First-principles data

wurtzite ZnO (P63mc), Cl on O's site next to Ga on Zn's site by r²SCAN -> binding energy (positive = bound) for (Cl_O-Ga_Zn)^{+2} from Cl_O^{+1} + Ga_Zn^{+1} -0.89 eV
zinc-blende InP (F-43m), Be on In's site next to C on P's site by r²SCAN -> binding energy (positive = bound) for (Be_In-C_P)^{-2} from Be_In^{-1} + C_P^{-1} -0.59 eV